We ran r2SCAN+SOC on Ag3VTe4 in P-43m, #215 and found that its cell volume V (Z = 1) is 262.8 Å³.